Simulation summary

Calculations on Cs2SnI6 [Fm-3m] with DFT (PBE) yield a unit cell volume (Z = 4) of 1747 Å³.

Calculations on tetragonal Al5Pt2Mg2B [P4/mbm] with DFT (r2SCAN) yield a cell volume V (Z = 2) of 319.0 Å³ and a volume per atom of 15.95 Å³.

Calculations on monoclinic In3AlP2As2 [Pm] with DFT (PBE) yield a unit-cell volume (8 atoms) of 209.5 Å³.

With DFT (r2SCAN), we obtain for rhombohedral erbium orthoborate (ErBO3) [R-3c] a cell volume (hexagonal axes) of 344.7 Å³ and a number of atoms in the cell of 30.